At the SCAN level, rhombohedral HfSiC$_{2}$ in R3m (biaxial ε$_{∥}$ = -2.4%, (0001) plane) (remark: doubtful) shows a harmonic mean of the directional hole effective masses of 1.103 m_e.